Within PBEsol, Y₂ScGaC (yttrium scandium gallium carbide) [P4/mmm] is found to have an energy of formation of -0.57 eV per atom.
Ti₂CrGe₆ (titanium chromium germanide) [C222] was studied in r2SCAN, where its energy of formation equals -0.20 eV per atom.
Ni₂GeSi [Pmc2₁] was studied in PBEsol, where its energy of formation equals -0.47 eV per atom.
Ba₃MnPu₂O₉ (barium manganese plutonium oxide) [P3̄m1] was studied in r2SCAN+U, where its energy of formation equals -3.12 eV per atom.
Within LDA, C₆HI₂N₃O₆ [C2] (remark: doubtful: it includes the strain energy of another functional's geometry) is found to have an energy of formation of -0.20 eV per atom.
Within r2SCAN+rVV10, Sb₅Te₂ [I4/mmm] (remark: doubtful: it includes the strain energy of another functional's geometry) is found to have an energy of formation of 0.22 eV per atom.
Pb2CdS2Se [P-3m1] was studied in r2SCAN, where its energy of formation equals -0.68 eV per atom.
rock-salt SmS (4f in valence) was studied in PBE, where its energy of formation equals -2.18 eV per atom. As measured, it has a formation enthalpy of -103.2 kcal/mol (298 K).
Within PBEsol, LuAlSi (lutetium aluminum silicide) [Cmcm] is found to have an energy of formation of -0.64 eV per atom.
CaMgAmNbO6 [Pc] was studied in r2SCAN, where its energy of formation equals -3.17 eV per atom.
MgNi₃Ag₂ intermetallic [P3̄m1] was studied in SCAN (remark: doubtful: it includes the strain energy of another functional's geometry), where its energy of formation equals 0.17 eV per atom.
Cd₃Mg₃S₂Se₄ [P3m1] was studied in AM05, where its energy of formation equals -0.90 eV per atom.
Within r2SCAN, Si₃B₁₁ [Cm] is found to have an energy of formation of -0.01 eV per atom.
Within r2SCAN+U+rVV10, Pb₂FeO₂BrCl [Cm] is found to have an energy of formation of -1.37 eV per atom.
Within MS0, Ta2SnS2Se4 [P3m1] (remark: doubtful: it includes the strain energy of another functional's geometry) is found to have an energy of formation of -0.54 eV per atom.
Within r2SCAN, Hf₂ZrPd₄As₄ (hafnium zirconium palladium arsenide) [Pm] is found to have an energy of formation of -0.88 eV per atom.